1. Ba2InO3Cl (P4/nmm): r2SCAN+rVV10 calculated band gap 2.69 eV
2. Rb3H3P2O8 (C2/m): HSE06 hybrid DFT calculated band gap 6.92 eV